Computed values

Task: estimate the r²SCAN result for Zn4Si3GeO12 in P-1.
Answer: cell volume 170.8 Å³, number of atoms in the cell 20 and volume per atom 8.538 Å³

Q: What does PET-OMAD-S (machine-learned potential) give for AuCu3-type In3Y?
A: The conventional cell volume (Z = 1) is 95.01 Å³.

Task: estimate the PBEsol result for Al2InSc2N5 in I4mm.
Answer: unit-cell volume 209.7 Å³, number of formula units Z 2 and volume per atom 10.49 Å³

Q: What does r²SCAN give for Mg4SSe3 in Pmm2?
A: The unit cell volume is 202.7 Å³ and the number of atoms in the cell is 8.

Q: What does N12 give for HfSi6C2Ge5 in R3m?
A: The cell volume (hexagonal axes) is 764.4 Å³, the number of atoms in the cell is 42 and the volume per atom is 18.20 Å³.

Q: What does r²SCAN give for Al2Ag13 in P-1?
A: The cell volume V is 254.4 Å³ and the number of formula units Z is 1.

Q: What does r²SCAN give for CsAg(NO3)F in P-6m2?
A: The volume of the unit cell (Z = 1) is 123.9 Å³.

Q: What does r²SCAN give for CrBe3 in Pm-3m?
A: The cell volume (4 atoms) is 34.76 Å³.

Q: What does r²SCAN give for TcSc3Na4O8 in R-3m?
A: The cell volume (hexagonal axes, Z = 3) is 549.6 Å³.

Q: What does PBEsol give for Zn3HgMg2Te6 in P3m1?
A: The volume of the unit cell is 369.0 Å³ and the number of formula units Z is 1.

Task: estimate the r²SCAN result for Ti2CdO5 in Cmcm.
Answer: volume of the conventional unit cell (Z = 4) 397.8 Å³

Task: estimate the r²SCAN result for Ga2W5Hf in P-4m2.
Answer: volume of the conventional unit cell (Z = 1) 127.2 Å³